First-principles data

Y5Si3C (P63/mcm)
functional: PET-MAD-S 1.6 (machine-learned potential)
unit-cell volume (Z = 2): 404.0 Å³

TaNb6VSe4 (I4mm)
functional: SCAN+rVV10
unit-cell volume: 448.2 Å³
number of formula units Z: 2

CeIr3 (R-3m)
functional: GGA-PBEsol
unit-cell volume (hexagonal axes, Z = 9): 627.9 Å³

Co8Al (R-3)
functional: r²SCAN
unit-cell volume (hexagonal axes): 302.4 Å³
number of atoms in the cell: 27
volume per atom: 11.20 Å³

cubic Na3SbSe4 (I-43m)
functional: LDA
unit-cell volume (Z = 2): 389.5 Å³

body-centered cubic Li
functional: r²SCAN+D3(BJ)
unit-cell volume: 40.44 Å³
number of atoms in the cell: 2

SiGe (Imm2)
functional: PET-OMat-S (machine-learned potential)
unit-cell volume: 185.4 Å³
number of atoms in the cell: 8
volume per atom: 23.17 Å³

LaNi (Cmcm)
functional: GGA-PBEsol
unit-cell volume: 173.4 Å³
number of formula units Z: 4

ordered MoAs1.5P0.5 (Cm)
functional: r²SCAN
unit-cell volume (12 atoms): 195.8 Å³
volume per atom: 16.32 Å³

ScIn3S6 (R3)
functional: r²SCAN
unit-cell volume (hexagonal axes): 662.4 Å³
number of formula units Z: 3

Pd2GaSb (Pmn21)
functional: r²SCAN
unit-cell volume: 149.8 Å³
number of formula units Z: 2

Zn2GaAl3 (P-3m1)
functional: optB86b-vdW
unit-cell volume: 97.02 Å³
number of atoms in the cell: 6

MoPt (P4/mmm)
functional: r²SCAN
unit-cell volume: 30.30 Å³
number of atoms in the cell: 2

InAlP2 (P3m1)
functional: GFN1-xTB (tight binding)
unit-cell volume: 95.25 Å³
number of formula units Z: 1

HfPd5 (F-43m)
functional: MACE-MPA-0 (machine-learned potential)
unit-cell volume: 400.7 Å³
number of formula units Z: 4
volume per atom: 16.69 Å³

Ca2Y3Te6 (C2/m)
functional: r²SCAN+rVV10
unit-cell volume: 715.2 Å³
number of atoms in the cell: 22

Hf2PdAg (Fm-3m)
functional: LDA
unit-cell volume (16 atoms): 281.4 Å³

LaYSi2 (Amm2)
functional: GGA-PBEsol
unit-cell volume (Z = 4): 368.6 Å³

cubic CsPbF3 (Pm-3m)
functional: MS-PBEl
unit-cell volume (5 atoms): 118.6 Å³
volume per atom: 23.71 Å³

TiVO4 (P-421m)
functional: GGA-PBEsol
unit-cell volume: 119.8 Å³
number of formula units Z: 2

CoNi2PdAl4 (R-3m)
functional: r²SCAN
unit-cell volume (hexagonal axes): 297.6 Å³
number of formula units Z: 3
volume per atom: 12.40 Å³

C15 CaIr2 (Fd-3m)
functional: r²SCAN
unit-cell volume (24 atoms): 427.0 Å³

RbAuBr3 (C2/m)
functional: r²SCAN+rVV10
unit-cell volume (Z = 4): 650.8 Å³

Sr3BeN2O (P4/mmm)
functional: rSCAN
unit-cell volume: 120.2 Å³
number of atoms in the cell: 7